Calculated properties

| Crystal | Space group | Method | Δn (HSE06) | Refractive index from the HSE06 hybrid functional | lab value |
|---|---|---|---|---|---|
| SnO | P31c | HSE06, on the structure from r2SCAN+rVV10, of the electrons alone, at long wavelengths | 0.030 | 2.638 | SnO (P4/nmm): refractive index 2.78 (at 589 nm) |
| CdGe₂O₅ | P-1 | HSE06, on the structure from r2SCAN+rVV10, of the electrons alone, at long wavelengths | 0.055 | 1.922 | - |